Calculated properties

Bi1 Hf1 P1 Zr1 in P-6m2, No. 187 by r2SCAN → interband ε2 at 3 eV 16, interband ε2 at 5 eV 8.9
CoTi2S4 in Fd-3m by r2SCAN → interband ε2 at 3 eV 6.5, interband ε2 at 5 eV 7.9
Ir1 Pd2 Y3 in Cmmm, No. 65 by r2SCAN → interband ε2 at 0.5 eV 51, interband ε2 at 0.75 eV 25, interband ε2 at 1 eV 19, interband ε2 at 1.25 eV 18, interband ε2 at 1.5 eV 14, interband ε2 at 2 eV 9.1
Al1 Au2 Cu3 in Cmmm, No. 65 by r2SCAN → interband ε2 at 3 eV 8.7, interband ε2 at 5 eV 5.4
Br1 C1 Gd2 in P6_3/mmc, No. 194 by r2SCAN → interband ε2 at 0.5 eV 12, interband ε2 at 0.75 eV 12, interband ε2 at 1 eV 14, interband ε2 at 1.25 eV 11, interband ε2 at 1.5 eV 5.5, interband ε2 at 2 eV 4.2
Bi1 O4 Te1 in C2/c, No. 15 by r2SCAN → interband ε2 at 3 eV 2.1, interband ε2 at 5 eV 3.2
Ag1 Ba2 Ga1 Zn6 in C2/m, No. 12 by r2SCAN → interband ε2 at 3 eV 10, interband ε2 at 5 eV 4.2
Ca1 P3 in C2/m, No. 12 by r2SCAN → interband ε2 at 3 eV 11, interband ε2 at 5 eV 13
Re1 Ru1 V4 in P4/mmm, No. 123 by r2SCAN → interband ε2 at 3 eV 30, interband ε2 at 5 eV 13
BaAgGe2 in Cmcm by r2SCAN → interband ε2 at 0.5 eV 50, interband ε2 at 0.75 eV 31, interband ε2 at 1 eV 18, interband ε2 at 1.25 eV 12, interband ε2 at 1.5 eV 11, interband ε2 at 2 eV 9.2
Ba2BiCuO6 in I4/mmm by r2SCAN → interband ε2 at 0.5 eV 5.8, interband ε2 at 0.75 eV 8.3, interband ε2 at 1 eV 14, interband ε2 at 1.25 eV 20, interband ε2 at 1.5 eV 17, interband ε2 at 2 eV 6.2
Ag1 Ru1 Sn4 in I4/mcm, No. 140 by r2SCAN → interband ε2 at 3 eV 24, interband ε2 at 5 eV 9.5
Ag2 Sc1 Zn1 in F-43m, No. 216 by r2SCAN → interband ε2 at 0.5 eV 46, interband ε2 at 0.75 eV 35, interband ε2 at 1 eV 31, interband ε2 at 1.25 eV 20, interband ε2 at 1.5 eV 15, interband ε2 at 2 eV 7.8
Sn4 Y3 in Cmcm, No. 63 by r2SCAN → interband ε2 at 0.5 eV 22, interband ε2 at 0.75 eV 31, interband ε2 at 1 eV 30, interband ε2 at 1.25 eV 33, interband ε2 at 1.5 eV 27, interband ε2 at 2 eV 18
Ho1 In5 Rh1 in P4/mmm, No. 123 by r2SCAN → interband ε2 at 3 eV 13, interband ε2 at 5 eV 6.6
La4ScGa5 in P4/mmm by r2SCAN → interband ε2 at 0.5 eV 49, interband ε2 at 0.75 eV 49, interband ε2 at 1 eV 42, interband ε2 at 1.25 eV 34, interband ε2 at 1.5 eV 32, interband ε2 at 2 eV 26